PtZrTiSe6 (#8)
functional: r2SCAN+rVV10
unit cell volume (Z = 2): 418.5 Å³

AgBi6S9 (C2/m)
functional: r2SCAN+rVV10
unit cell volume: 802.9 Å³
number of atoms in the cell: 32

MgSiO3 (#61)
functional: r2SCAN meta-GGA
volume of the conventional unit cell (Z = 16): 831.6 Å³

HfV3Mo2Ge4 (Amm2)
functional: GGA-PBEsol
cell volume: 299.8 Å³
number of formula units Z: 2

TlFeB2O6 (#148)
functional: HSE06 hybrid DFT
remark: not the ground state
cell volume V (hexagonal axes, Z = 3): 304.0 Å³

ZrTiCrC (P-6m2)
functional: PET-OMat-S (machine-learned potential)
unit cell volume: 116.2 Å³
number of formula units Z: 2

Cs2NaNbOCl5 (I4mm)
functional: SevenNet-0 (machine-learned potential)
unit cell volume (Z = 2): 572.3 Å³

rhombohedral perovskite BaTiO3
functional: DFT-LDA
cell volume (hexagonal axes): 186.7 Å³
number of atoms in the cell: 15

CdHgSeTe (P3m1)
functional: GGA-PBE
cell volume: 134.1 Å³
number of formula units Z: 1

Li8HgGa2 (#166)
functional: r2SCAN meta-GGA
cell volume (hexagonal axes, Z = 3): 534.9 Å³
volume per atom: 16.21 Å³

PtNiSi (#129)
functional: PET-OMat-S (machine-learned potential)
unit cell volume: 77.35 Å³
number of formula units Z: 2

Ti2AlN (P63/mmc)
functional: PET-OMat-S (machine-learned potential)
cell volume V (Z = 2): 106.1 Å³